compound & space group & system & functional & ΔE$_{f}$ [eV per atom] \\
\hline
Ca2Mg2TaNbN6 & P1 & 2 + 2 superlattice & DFT (r2SCAN) & -1.32 \\